- rhombohedral HfZrC2 [R-3m]: DFT-PBEsol volume of the unit cell (hexagonal axes) 149.9 Å³, number of formula units Z 3, volume per atom 12.49 Å³
- pyrite-type NiSe2 [Pa-3]: DFT-PBE volume of the conventional unit cell 209.3 Å³, number of formula units Z 4, volume per atom 17.44 Å³
- Ca10V6O25 [P-6]: r²SCAN+U unit cell volume (Z = 1) 587.9 Å³
- Ca4AsBiO [I4mm]: MACE-MPA-0 (machine-learned potential) unit cell volume 357.6 Å³, number of atoms in the cell 14
- monoclinic Mo3SSe4Te [Cm]: rVV10 volume of the conventional unit cell 392.6 Å³, number of atoms in the cell 18
- barite-type BaCrO4: HSEsol unit cell volume 357.1 Å³, number of atoms in the cell 24
- monoclinic InS [C2/m]: r²SCAN+D3(BJ) unit cell volume 188.9 Å³, number of atoms in the cell 8
- SnSi6Ge7 [R3m]: TPSS cell volume (hexagonal axes) 960.1 Å³, number of atoms in the cell 42
- orthorhombic Ca2GaSi3 [Pmm2]: DFT-HSE06 conventional cell volume 125.4 Å³, number of formula units Z 1
- chalcopyrite CuGaSe2: PBE+D3(BJ) cell volume V (16 atoms) 348.5 Å³, volume per atom 21.78 Å³
- 1T-VSe2 [P-3m1]: vdW-DF3-opt2 unit cell volume 58.56 Å³, number of formula units Z 1
- Mg2HfTiO6 [R3]: DFT-PBE unit-cell volume (hexagonal axes) 334.2 Å³, number of formula units Z 3
- Mg6HfZr2In3 [C2/m]: DFT-r2SCAN unit cell volume 510.7 Å³, number of formula units Z 2
- monoclinic HfSn2N4 [P21/m]: SCAN conventional cell volume 228.8 Å³, number of formula units Z 2
- monoclinic Cs4BeBiAs [P21/m]: r²SCAN+rVV10 conventional cell volume 654.5 Å³, number of formula units Z 2
- monoclinic LaFe2Si [C2/m]: DFT-PBEsol (remark: doubtful: it relaxed to a cell whose proportions differ from the given one's by over 8%) cell volume (Z = 2) 142.0 Å³
- C6H8AgBrN2 [P21/c]: r²SCAN+rVV10 unit-cell volume (Z = 4) 770.4 Å³
- orthorhombic Cu2Mn3Se4 [Pna21]: DFT-r2SCAN cell volume V (36 atoms) 731.2 Å³
- monoclinic TaI2ClF6 [C2/c]: rev-vdW-DF2 unit cell volume 902.4 Å³, number of atoms in the cell 40, volume per atom 22.56 Å³
- tetragonal Mn8Al9Si7 [P4mm]: DFT-r2SCAN volume of the unit cell 289.4 Å³, number of atoms in the cell 24
- trigonal Ti2N [P-3m1]: DFT (LDA) volume of the conventional unit cell (3 atoms) 35.29 Å³
- tetragonal Tl2ZnGeS4 [I-42m]: PET-MAD-S 1.6 (machine-learned potential) cell volume 381.9 Å³, number of formula units Z 2
- HfTaB4 [Immm]: DFT-r2SCAN cell volume V 113.5 Å³, number of formula units Z 2, volume per atom 9.460 Å³
- Ru3Si [Fm-3m]: AM05 unit-cell volume 210.3 Å³, number of atoms in the cell 16